DFT results

With PBE, we obtain for EuRbS$_2$ in R$\bar{3}$m a total spin moment of 6.0 μB per formula unit.